Calculated properties

Calculations on KNa3In9 [Cmce] with r2SCAN yield a cell volume V of 2912 Å³ and a number of formula units Z of 8.
With rev-vdW-DF2, we obtain for RbNb2O5 [Cmmm] a cell volume V of 205.9 Å³, a number of atoms in the cell of 16 and a volume per atom of 12.87 Å³.
With rev-vdW-DF2, we obtain for PbBrI [R3m, no. 160] a cell volume V (hexagonal axes) of 353.5 Å³ and a number of atoms in the cell of 9.
With r2SCAN, we obtain for NbMo2O6 [P42/mnm, no. 136] a cell volume V of 207.2 Å³ and a number of atoms in the cell of 18.
With rVV10, we obtain for Hf2SiPTe2 [P-4m2, no. 115] a cell volume V of 138.8 Å³ and a number of atoms in the cell of 6.
Calculations on CuAu-ordered Ga0.5Al0.5N with PBE yield a cell volume V of 44.78 Å³ and a number of atoms in the cell of 4.
With AM05, we obtain for ZnMnS2 [Cm, no. 8] a cell volume V (8 atoms) of 159.4 Å³ and a volume per atom of 19.93 Å³.
Calculations on NiTeO3·H2O [Cc, no. 9] with r²SCAN+U yield a cell volume V of 381.8 Å³, a number of formula units Z of 4 and a volume per atom of 11.93 Å³.
With PET-OMat-S (machine-learned potential), we obtain for InGa2BP4 [R3m, no. 160] a cell volume V (hexagonal axes) of 474.2 Å³ and a number of atoms in the cell of 24.
With PET-OMat-S (machine-learned potential), we obtain for W4Pt3 [I4mm] a cell volume V (14 atoms) of 222.0 Å³.
Calculations on Sr2AuCu [Fm-3m, no. 225] with SevenNet-l3i5 (machine-learned potential) yield a cell volume V of 450.6 Å³ and a number of formula units Z of 4.
With PBEsol, we obtain for Ni3CuAl4 [Cmmm, no. 65] a cell volume V of 191.9 Å³, a number of formula units Z of 2 and a volume per atom of 12.00 Å³.
Calculations on AgCuAl [F-43m, no. 216] with PBEsol yield a cell volume V of 198.3 Å³, a number of atoms in the cell of 12 and a volume per atom of 16.52 Å³.
Calculations on lithium tetrahydrogallate (LiGaH4) [P3121, no. 152] with r2SCAN yield a cell volume V of 226.6 Å³ and a number of atoms in the cell of 18.
Calculations on discandium trisulfide (Sc2S3) [Pnma, no. 62] with SevenNet-l3i5 (machine-learned potential) yield a cell volume V of 374.4 Å³ and a number of formula units Z of 4.
Calculations on Ta3Cu2 [I4/mmm] with PBEsol yield a cell volume V of 153.1 Å³, a number of atoms in the cell of 10 and a volume per atom of 15.31 Å³.
With r2SCAN, we obtain for Hf7VPd8InSn7 [F-43m] a cell volume V (Z = 4) of 2004 Å³ and a volume per atom of 20.87 Å³.
With r²SCAN+rVV10, we obtain for NaMn2AuP2 [I4mm, no. 107] a cell volume V (12 atoms) of 240.0 Å³ and a volume per atom of 20.00 Å³.
Calculations on AuInTeSe [R3m] with PET-OMAD-S (machine-learned potential) yield a cell volume V (hexagonal axes, Z = 3) of 284.8 Å³.
Calculations on SrCa2Zn2 [Cmmm, no. 65] with PBEsol+U yield a cell volume V of 305.0 Å³ and a number of atoms in the cell of 10.
With AM05, we obtain for InBAsSb [Pmm2, no. 25] a cell volume V (Z = 1) of 92.65 Å³ and a volume per atom of 23.16 Å³.
Calculations on CdAl4As4S [Cm, no. 8] with r2SCAN yield a cell volume V of 463.4 Å³ and a number of atoms in the cell of 20.
With PBE+U, we obtain for Li4TiV3O10 [P-4m2, no. 115] a cell volume V of 206.1 Å³, a number of formula units Z of 1 and a volume per atom of 11.45 Å³.
Calculations on CaAg2SnSe4 [I-42m, no. 121] with PBEsol yield a cell volume V of 454.6 Å³ and a number of atoms in the cell of 16.